crystal  symmetry  system  theory  result
Sn₂Sc₄CN  P3̄m1  -  r2SCAN  ρ_a(300 K) 16 μΩ-cm; resistivity ρ_c at T = 300 K 300 μΩ-cm
BaPb₂C₂O₆F₂  R3̄m  -  r²SCAN+rVV10  ΔE_f -2.18 eV per atom
Bi₃Pd₂Ba₃  Cmcm  -  r²SCAN+rVV10  calculated electronic band gap E_g with SOC included 0.00 eV
PdRhO2  R-3m  (0001) surface, ending in O over Rh  r2SCAN  WF 7.17 eV
Pt₆RuMn  C2/m  -  r2SCAN  volume 15.0 Å^3/atom
Ca₂SbI  R3̄m  -  PBEsol  static ε_r 14.0
Ba2CrO3F  P4/nmm  (100) surface, 3.9 Å film  PBEsol+DMFT  maximum dynamically screened moment of a d shell in the paramagnetic state 2.892 μB; largest instantaneous d-electron local moment 3.031 μB
Sc2InN3  Immm  -  HSE06  calculated direct band gap 2.892 eV
SnTlPS₄  Pna2₁  -  HSE06  calculated energy band gap 2.22 eV
NbLiBr₆  R3̄  -  r²SCAN+rVV10  mean Li Bader volume 3.9 Å^3; mean Nb Bader volume 12.2 Å^3; mean Br Bader volume 33.7 Å^3
V₃Li₄OF₁₁  P1  temperature: 300  Boltzmann equation in the hybrid HSE06  avg. phonon linewidth/frequency (300 K, BTE, HSE06) 6.59 %; proportion of lattice thermal conductivity due to interband phonon tunnelling at 300 K (Boltzmann transport, HSE06) 42.61 %
CdSiP₂  I4̄2d  +1% uniaxial strain parallel to [100]  PET-OMAD-S (machine-learned potential)  lowest zone-center optical phonon frequency (negative if imaginary) 62.80 cm^-1